First-principles data

Calculations on Au2TaNb2 in I4/mmm with r2SCAN+SOC yield a cell volume V of 175.9 Å³, a number of atoms in the cell of 10 and a volume per atom of 17.59 Å³.
Calculations on Zn2NCl in Pna21 with r2SCAN+rVV10 yield a cell volume V (Z = 4) of 262.2 Å³.
Calculations on In3P2As in Pmm2 with GFN1-xTB (tight binding) yield a cell volume V of 324.3 Å³ and a number of formula units Z of 2.
With GGA-PBEsol, we obtain for Al2W2Ti in P4/mbm a cell volume V (Z = 2) of 152.2 Å³.
Calculations on Fe5W3 in Im-3m with PET-OMat-S (machine-learned potential) yield a cell volume V (16 atoms) of 208.7 Å³.
With GGA-PBEsol, we obtain for Ir3Co in Cmmm a cell volume V (Z = 2) of 106.4 Å³.
With r²SCAN, we obtain for lithium indium disulfide in Pna21 a cell volume V of 366.4 Å³ and a number of formula units Z of 4.
Calculations on Ta2Zn3O8 in C2/c with r²SCAN yield a cell volume V (52 atoms) of 636.5 Å³ and a volume per atom of 12.24 Å³.
Calculations on Ga5Ir2Ba in C2/m with r²SCAN yield a cell volume V (16 atoms) of 328.0 Å³.
With r2SCAN+rVV10, we obtain for WSnTe4 in P1 a cell volume V (Z = 1) of 173.1 Å³ and a volume per atom of 28.85 Å³.
Calculations on Cs16SeF15 in Fm-3m with r²SCAN yield a cell volume V (128 atoms) of 3264 Å³.
With r²SCAN, we obtain for Li4Ba2SrCaP4 in C2/m a cell volume V (24 atoms) of 556.2 Å³ and a volume per atom of 23.17 Å³.
Calculations on strontium nickel tungstate in I4/m with r2SCAN+U yield a cell volume V (20 atoms) of 245.8 Å³.
With PET-OMat-S (machine-learned potential), we obtain for cadmium carbodiimide in C2/m a cell volume V of 109.8 Å³, a number of atoms in the cell of 8 and a volume per atom of 13.72 Å³.
Calculations on Pd4AuSc in F-43m with r²SCAN yield a cell volume V of 398.1 Å³, a number of formula units Z of 4 and a volume per atom of 16.59 Å³.
Calculations on Zr3Cu4Ge4 in Immm with r²SCAN yield a cell volume V of 345.8 Å³, a number of formula units Z of 2 and a volume per atom of 15.72 Å³.